DFT results

Calculations on Fe3AlSi2 (space group P4/mmm) with r2SCAN+DMFT at 600 K with a fixed double counting, paramagnetic, with an assumed rate for phonons (remark: with mostly assumed scattering) yield a paramagnet's resistivity at 600 K by DMFT of 28 μΩ cm and a paramagnet's Seebeck coefficient at 600 K by DMFT of -41 μV/K.